First-principles data

| Crystal | Space group | System | experiment | Method | Remark | Result |
|---|---|---|---|---|---|---|
| Pt₃PdCr | C2/m | - | - | r2SCAN | - | DOS at the Fermi level 0.90 per eV per atom |
| AlMg₂BiO₆ | R3 | free holes | - | HSE06 with spin–orbit coupling | - | Seebeck coefficient (1e+18 cm⁻³ doping, 600 K) 843 μV K⁻¹; Seebeck coefficient (1e+19 cm⁻³ doping, 600 K) 645 μV K⁻¹; Seebeck coefficient (1e+20 cm⁻³ doping, 600 K) 447 μV K⁻¹; Seebeck coefficient (1e+21 cm⁻³ doping, 600 K) 252 μV K⁻¹ |
| InOCl/phosphorene van der Waals heterostructure | - | - | - | r2SCAN+rVV10 with HSE06 band edges | - | conduction band discontinuity ΔE_c (positive if higher in InOCl) -0.617 eV |
| In₂Au | Fm3̄m | - | formation enthalpy -18 kcal/mol, or -0.26 eV/atom (298.15 K) | LDA | - | formation energy -0.27 eV per atom |
| BiInRh₂Nb₂ | I4̄2d | - | - | r2SCAN | - | C11 238 GPa; C12 118 GPa; C13 117 GPa; C33 233 GPa; C44 58.1 GPa; C66 59.1 GPa |
| ZnMg₂Ba | R3m | - | - | r2SCAN | - | shortest Mg–Zn bond length 2.79 Å; smallest magnesium–magnesium separation d_min 2.93 Å; shortest Ba–Zn bond length 3.54 Å |
| Cr3Pd | Pm-3n | - | - | PET-OMat-S (machine-learned potential) | - | atomic volume 13.3 Å³ per atom |
| YCo9Si2 | I41/amd | - | - | r2SCAN | - | logarithmic derivative of the magnetic moment with respect to volume 1.09; bulk modulus of elasticity 154 GPa |
| Sc₂Y | P6/mmm | - | - | r2SCAN | - | theoretical density 3.55 g/cm3; ΔE vs. competing phases 86 meV per atom; cohesive energy per atom 3.97 eV per atom; electronic density of states at the Fermi level N(E_F) 0.85 per eV per atom |
| La₆C₂NSe₃ | C2/m | - | - | r2SCAN | - | average net Bader charge per La atom 1.67 e; average net Bader charge per C atom -2.07 e; average net Bader charge per N atom -1.85 e; average net Bader charge per Se atom -1.35 e |
| C12H16CuN2O8 | P-1 | - | - | HSE06 | - | highest Cu on-site moment magnitude within atom-centered spheres 0.76 Bohr magnetons |
| NaBaAsS3 | P-3 | - | - | r2SCAN+D3 | - | theoretical minimum direct band gap 2.77 eV |
| PbTi₂Zr₂P | I4mm | - | - | HSE06 | - | atomic volume 18.8 Å³ per atom |
| IrSiTe | P2₁/c | - | - | r2SCAN shifted to the HSE06 gap | - | theoretical absorption edge offset above E_g 0.22 eV; direct optical absorption onset E_onset at 10 μm⁻¹ 1.91 eV; direct absorption coefficient at 589 nm 19 per μm; maximum theoretical PV efficiency for a 0.5-micrometer-thick absorber (direct absorption only) 23.4 % |
| Cu₃Se₂ | R32 | +2.4% isotropic strain within the (0001) plane | - | LDA | - | density of electronic states g(E) within roughly 0.2 eV on either side of the Fermi level 0.730 states/eV per atom |
| Hf2TiS3Se2Te | Cm | - | - | optB88-vdW | - | density of electronic states g(E) within roughly 0.4 eV on either side of the Fermi level 0.314 states/eV per atom |
| open-framework silicon (Si24) | - | substitutional chlorine impurity (site 1 of 3), 1/60 substitution | - | r2SCAN+rVV10 | - | ΔE_sub 1.89 eV |
| Mg₃Sb₂ (magnesium antimonide) | P3̄m1 | antimony vacancy defect | - | DD-RSH-CAM | further charges may be stable | trap level E_t − E_v (1+/0) 0.62 eV; donor ionization energy (1+/0) 0.00 eV |
| BeCu₂SiTe₄ | Pmn2₁ | hydrogen interstitial | - | the study of a defect (r2SCAN, against HSE06's band edges) | - | defect formation energy at mid-gap under the most favorable growth conditions 1.49 eV |
| GaGd₃O₆ | Cmc2₁ | absolute temperature 600 K | - | r2SCAN | - | lattice thermal conductivity κ_L 2.7 W/mK; lattice thermal conductivity κ_pure of isotopically pure material 2.7 W/mK; lattice thermal conductivity at a grain size of 100 nm 2.1 W/mK; lattice thermal diffusivity (D_lat) 0.94 mm²/s; constant-volume heat capacity 2.82 MJ/(m³ K); anharmonic phonon line width in % of frequency (heat-capacity-weighted average) 4.4 |
| ZnRbSb | P6₃/mmc | in the KZnSb lattice | - | RS-DDH+SOC | - | theoretical direct band gap 1.121 eV |
| In₄B₃P₇ | Imm2 | - | - | PBEsol | doubtful | electron effective mass m* 0.30 m₀ |
| Cu₄YLa | Immm | - | - | r2SCAN | - | spectral width of the hyperbolic regime 0.00 eV; average interband dielectric loss factor ε″ over the 800–2500 nm band 51 |
| MnAs₄S₇ | C2/m | - | - | r2SCAN+rVV10 shifted to the HSE06 gap | - | theoretical absorption edge offset above E_g 0.02 eV; direct optical absorption onset E_onset at 10 μm⁻¹ 1.41 eV; direct absorption coefficient at 589 nm 47 per μm; maximum theoretical PV efficiency for a 0.5-micrometer-thick absorber (direct absorption only) 32.5 % |
| GaCdTiMg | Pmmm | -1.5% biaxial strain in (010), no Poisson relaxation | - | LDA | - | density of electronic states g(E) within roughly 0.2 eV on either side of the Fermi level 0.453 states/eV per atom; average band velocity magnitude at E_F 4.358 10⁵ m/s; ΔE vs. the undeformed cell 5.592 meV per atom; direction-averaged in-plane stress σ_ip (positive for tension) -3.713 GPa |
| Cd₂MgTe₃ | Cmc2₁ | in the MgHg₂Te₃ lattice | - | MACE-MPA-0 (machine-learned potential) | without LO-TO splitting | ω_max(Γ) 226 cm⁻¹ |
| SrCrAtO6 | P312 | - | - | r2SCAN | - | convex hull distance ΔE_hull 194 meV per atom; theoretical density 5.70 g/cm3; formation energy per atom including spin-orbit coupling -1.532 eV per atom |
| Ba4GeP | P4/mmm | As substituting for P, 1 in 4 | - | r2SCAN | - | density of electronic states g(E) within roughly 0.4 eV on either side of the Fermi level 0.531 states/eV per atom |
| Rb2Li2USe4 | C2/m | - | - | HSE06 | - | theoretical band gap 2.68 eV |
| TmNaS₂ | R3̄m | - | - | r2SCAN | - | mean Na on-site force constant 34 N/m; mean Tm on-site force constant 147 N/m; mean S on-site force constant 108 N/m |
| GeSe₂F₅ | C2/m | - | - | r2SCAN+rVV10 | - | volume-specific absorption cross-section σ_abs/V of a small sphere in H₂O (400–700 nm) 2.8 μm²/μm³; volume-specific absorption cross-section σ_abs/V of a small sphere in H₂O (700–1350 nm) 6.2 μm²/μm³ |
| PbBAsO5 | P31 | - | - | r2SCAN | signs depend on the cell's orientation | SHG tensor component d33 1.29 pm/V; SHG tensor component d22 -0.99 pm/V; SHG tensor component d31 -0.87 pm/V; SHG tensor component d11 0.05 pm/V |